Simulation summary

Calculations on alpha-chromium tetrafluoride [P4₂/mnm] with r²SCAN+U+rVV10 yield a cell volume of 238.0 Å³, a number of formula units Z of 4 and a volume per atom of 11.90 Å³.